Calculated properties

r2SCAN meta-GGA gives La2Au15Sn2 (space group R-3m) a states at the Fermi level of 0.44 per eV per atom. r²SCAN+rVV10 gives SrLa2Se4 (space group Fd-3m) a mean Bader charge (Sr) of 1.55 e, a mean Bader charge (La) of 1.88 e and a mean Bader charge (Se) of -1.33 e. r2SCAN meta-GGA predicts that Ni2SbTe (space group P-6m2) has a states at Fermi level with spin-orbit coupling of 0.59 per eV per atom. r²SCAN with HSE06 band edges predicts that Li incorporated on the Zn sublattice in BaZn(BO3)F (space group P-6) (remark: further charges may be stable) has a zero phonon line (electron capture at charge 0) of 3.87 eV, a relaxation energy (electron capture at charge 0) of 1.38 eV, a mean phonon energy (electron capture at charge 0) of 81 meV, a lower bound on the Huang Rhys factor (electron capture at charge 0) of 17.0, a classical barrier to nonradiative capture (electron capture at charge 0) of 1.12 eV and an emission peak if radiative (electron capture at charge 0) of 2.48 eV. r²SCAN+rVV10 gives Mn3AlAs3 (space group C2221) a largest atomic moment of 3.96 μB, a magnetisation of 0.00 T and a lead of parallel spins over the best other order of -382 meV per magnetic atom. DFT (PBEsol) gives GaSiO3 (space group P-31m) a bulk modulus of 150 GPa. r²SCAN + SOC predicts that hole carriers in SrCuScS3 (space group Cmcm) (remark: The undoped crystal's own electrons and holes change the coefficient by 10 μV/K or more up to 10¹⁸ per cm³ at 900 K, and the second set's often at heavier doping and lower temperature too. Those values hang on the gap, and on giving electrons and holes the same relaxation time. r2SCAN usually makes a gap too narrow) has a Seebeck coefficient at 900 K (doping 1e+18 per cm³) of 674 μV/K, a Seebeck coefficient at 900 K (doping 1e+19 per cm³) of 500 μV/K, a Seebeck coefficient at 900 K (doping 1e+20 per cm³) of 307 μV/K and a Seebeck coefficient at 900 K (doping 1e+21 per cm³) of 139 μV/K. r2SCAN meta-GGA predicts that Cu2ZnGeTe2S2 (space group C2) (300 K) has a lattice thermal conductivity (a) of 6.4 W/(m K), a lattice thermal conductivity (b) of 6.4 W/(m K) and a lattice thermal conductivity (c) of 6.4 W/(m K). r²SCAN+rVV10 predicts that RbF(100) (Fm-3m)/LaAlO3(110) (Pm-3m) has a work of separation of 0.69 J/m², a shortest distance across of 1.82 Å and an interface dipole of -2.51 eV. SevenNet-0 (machine-learned potential) predicts that Pd3Al (space group P63/mmc) has a formation energy of -0.64 eV/atom. r²SCAN+U gives BiCrO4 (space group Cmmm) a field gradient Vzz (Bi) of 20.2 ×10²¹ V/m², a field gradient's asymmetry (Bi) of 0.93, a quadrupole coupling size (Bi) of 206 MHz, a highest NQR line (Bi) of 31.8 MHz, a field gradient Vzz (Cr) of 2.98 ×10²¹ V/m² and a field gradient's asymmetry (Cr) of 0.46. r2SCAN meta-GGA gives the neutral Pd vacancy in MnP-type PdGe (Pd-rich chemical potentials) a unrelaxed formation energy of 1.95 eV and a change of net moment of 0.0 μB. r²SCAN+U predicts that hexagonal YFeO3 (space group P63/mmc) has an electron mass (in the ab plane) of 3.8 m_e. r²SCAN+U predicts that Ca2CoFeO6 (space group P-1) has a magnetisation of 0.77 T and a spin polarisation at Fermi level of 100 %. r2SCAN meta-GGA gives Cr3Ga (space group Fm-3m) (remark: without LO-TO splitting) a highest zone-center phonon of 268 cm-1. r2SCAN meta-GGA gives Ta2Nb6Mo (space group P-1) a states at the Fermi level per eV per atom of its element (Ta 5d) of 1.09, a states at the Fermi level per eV per atom of its element (Nb 4d) of 1.05 and a states at the Fermi level per eV per atom of its element (Mo 4d) of 0.71.